Computed values

DFT (PBEsol) run on V2Al5 (P4/mbm), (100) surface, 4.5 Å film finished: theoretical band gap = 0.00 eV